Calculated properties

We ran DFT-HSE06 on Nb on the Hf site (NbHf) in orthorhombic Ca2HfO4 (calcium hafnium oxide) (Pbam) and found that its (+/0) level relative to the valence band maximum is 3.64 eV, its donor ionization energy (+/0) is 1.82 eV, its acceptor ionization energy (0/−) is 4.80 eV and its (0/−) level's depth below the conduction band minimum is 0.66 eV. When hexagonal CaLaPd4Al2 intermetallic (P-6m2) is calculated with DFT-r2SCAN, the Im ε_inter at ħω = 3 eV is 9.6 and the Im ε_inter at ħω = 5 eV is 4.6. When orthorhombic cesium zirconate (Cmcm) is calculated with DFT-r2SCAN, the average volume per atom is 21.8 Å3/atom. We ran r2SCAN+U on Rb2CoAuO4 (Amm2) and found that its energy above the hull (EAH) is 0.0 meV/atom, its crystallographic density Dx is 4.93 g/cm^3 and its E_form (SOC) is -1.195 eV per atom. We ran r2SCAN with HSE06 band edges on O on the As site (OAs) in tetragonal As4 Be2 Si1 Sn1 (I-4) and found that its zero-phonon transition energy for electron capture by the q = 0 defect is 0.69 eV, its E_rel (e⁻ capture at q = 0) is 0.42 eV, its mean phonon energy of the q → q − 1 electron-capture transition with q = 0 is 30 meV and its classical activation energy for non-radiative electron capture by a centre of charge 0 is 0.04 eV. We ran G0W0 from r2SCAN (with r2SCAN's spin-orbit coupling added) on CsLaZnTe3 (Cmcm) and found that its calculated spin-orbit-corrected G0W0 minimum direct gap is 2.52 eV and its calculated energy difference between the lowest direct and fundamental quasiparticle gaps (G₀W₀ including spin–orbit coupling) is 0.00 eV. We ran DFT-PBEsol on TaW2Mn4B4 (I4/mmm) and found that its bulk modulus B is 305 GPa. When monoclinic indium sulfide (Cc) (under uniaxial strain of -4.5% in the [010] direction, other dimensions fixed) is calculated with DFT-PBEsol, the directionally averaged hole effective mass (harmonic mean) is 0.585 m0, the strain energy Es is 7.545 meV/atom and the applied uniaxial stress (σ > 0 for tension) is -2.202 GPa. We ran DFT-r2SCAN on 193Ir Mössbauer spectroscopy of cubic ScRuIrGa intermetallic (F-43m) and found that its δIS (Ir, rel. to Ir metal) is -0.18 mm/s and its Ir Mössbauer ΔEQ is 0.00 mm/s. When Eu(TeO3)Cl (Pnma) is calculated with DFT-r2SCAN, the m(Eu) is 5.93 Bohr magnetons and the m(Cl) is -0.03 Bohr magnetons. When trigonal Ac1 Ge1 O6 Ru1 (P-31c) is calculated with DFT-HSE06, the calculated smallest direct gap is 2.65 eV. We ran PET-MAD-S 1.6 (machine-learned potential) on rhombohedral Ti3Mo3Au2 intermetallic (R32) and found that its lowest Γ-point phonon frequency excluding acoustic modes (imaginary reported as negative) is 83.60 cm-1.